Ca2LaNbO6 (space group Pc, monoclinic) was studied in r2SCAN meta-GGA, where its atomic volume equals 13.6 Å³ per atom. Within DFT (PBEsol), Ca3Zn8In3 (space group C2/m, monoclinic) is found to have an electronic density of states near the Fermi level (within about 0.4 eV) of 0.381 states/eV per atom. Within r2SCAN meta-GGA, Ba2Bi2O7 (space group Imma, orthorhombic) (600 K) is found to have an a-axis κph within one 100 nm crystallite of 1.4 W/(m K), a b-axis lattice thermal conductivity of a single 100 nm grain of 1.5 W/(m K) and a lattice thermal conductivity κL of an individual 100 nm crystallite along the c axis of 1.2 W/(m K). Within r2SCAN+rVV10 with HSE06 band edges, SrAg5(10-10)/monoclinic ZrO2(110) (remark: this method failed a lab check: a barrier's change between two metals on one substrate) is found to have a barrier height ΦBn of 1.02 eV and a barrier height ΦBp of 4.18 eV. Within r2SCAN meta-GGA, NdRh4B4 (space group P42/nmc, tetragonal) is found to have a real dielectric function ε1(633 nm) of 0.46 and an Im(ε) at 633 nm of 19. Within r2SCAN with HSE06 band edges, a Pb dopant on a Bi site (Pb_{Bi}) in gamma-BiB3O6 is found to have a zero-phonon line energy E_ZPL for capture of an electron by the defect with charge 0 of 3.81 eV, a Franck–Condon relaxation energy on electron trapping by the 0 charge state of 0.69 eV, an average vibrational quantum for electron capture by a centre of charge 0 of 81 meV, a S (Huang–Rhys, lower bound) for e⁻ capture at q = 0 of 8.6, a classical barrier height Eb for radiationless electron capture at defect charge 0 of 3.49 eV and a PL band maximum ħω_max for radiative capture of a CBM electron in charge state 0 of 3.11 eV. Within DFT-LDA, CdLaAuGa (space group F-43m, cubic) is found to have an atomic volume of 21.3 Å³ per atom. Within r2SCAN+rVV10, Fe(100)/NdB3O6(10-1) (remark: this method failed a lab check: work of separation) is found to have a W_sep of 0.819 J/m^2. SrCaPdPt (space group Amm2, orthorhombic) was studied in r2SCAN meta-GGA, where its N_4d(EF) of Sr in states/(eV·Sr atom) equals 0.17, its N_3d(EF) of Ca in states/(eV·Ca atom) equals 0.11, its N_4d(EF) of Pd in states/(eV·Pd atom) equals 0.10 and its N_5d(EF) of Pt in states/(eV·Pt atom) equals 0.092. Hf4Mn (space group I4/m) was studied in r2SCAN meta-GGA, where its D(EF) equals 0.81 per eV per atom. Within DFT (PBEsol), Sr2NaLaIr (space group P4/mmm, tetragonal) is found to have a lowest zone-centre optic mode frequency (negative when imaginary) of 56.66 cm-1. The (010) surface of TiVO4 (space group Cm) (ending in TiVO4 over TiVO4) was studied in r2SCAN+U, where its occupied surface-state level above the bulk VBM equals 0.70 eV and its mean in-plane tensile surface stress equals 0.6 N/m. Tl2VI4Cl2 (space group C2/m, monoclinic) was studied in HSE06 hybrid DFT, where its calculated band gap Eg equals 1.27 eV. TaMo5 (space group Cmmm) was studied in r2SCAN meta-GGA, where its ε2^inter(0.5 eV) equals 53, its ε2^inter(0.75 eV) equals 27, its ε2^inter(1 eV) equals 29, its ε2^inter(1.25 eV) equals 33, its ε2^inter(1.5 eV) equals 33 and its ε2^inter(2 eV) equals 28. EuBiO2I (space group P21/m) was studied in r2SCAN meta-GGA, where its valence band effective density of states Nv at room temperature equals 2.4e+21 cm^-3 and its energy separation to the next valence band of the same spin equals 0.00 eV. Ba3SrTa2O9 (space group P-3m1) was studied in DFT (PBEsol), where its lowest zone-centre optic mode frequency (negative when imaginary) equals -110.5 cm-1.